Computed values

LAK predicts that RbC8 (space group Fddd) has a cell volume of 976.3 Å³ and a number of atoms in the cell of 72.
r2SCAN predicts that the La-Au-Zn compound LaAuZn (space group P63/mmc) has a cell volume (Z = 2) of 139.7 Å³ and a volume per atom of 23.29 Å³.
PBEsol predicts that Sn2VTe4 (space group P-1) has a cell volume (7 atoms) of 198.2 Å³.
r2SCAN+U gives the gallium vanadium oxide GaV3O8 (space group Cm) a cell volume (24 atoms) of 273.1 Å³ and a volume per atom of 11.38 Å³.
HISS predicts that the Ta-Mo compound Ta5Mo (space group C2/m) has a cell volume of 211.7 Å³, a number of atoms in the cell of 12 and a volume per atom of 17.64 Å³.
PBEsol gives hcp elemental cadmium a cell volume (2 atoms) of 41.55 Å³ and a volume per atom of 20.77 Å³.
r2SCAN gives LaNiC2 (space group Cc) a cell volume (16 atoms) of 220.2 Å³.
r2SCAN+rVV10 gives PdC10N2H10Cl4 (space group C2/m) a cell volume (54 atoms) of 607.5 Å³.
LDA gives CuGeSSe (space group Pmn21) a cell volume (Z = 2) of 159.0 Å³ and a volume per atom of 19.88 Å³.
r2SCAN gives Sr2Pd7ZnP3 (space group I-4m2) a cell volume of 454.5 Å³ and a number of formula units Z of 2.
r2SCAN predicts that the zirconium gallium silicide Zr15GaSi16 (space group C2) has a cell volume of 1128 Å³, a number of formula units Z of 2 and a volume per atom of 17.63 Å³.
HSE06 gives the Ru-Pt compound RuPt (space group Pm-3m) a cell volume (Z = 1) of 29.04 Å³ and a volume per atom of 14.52 Å³.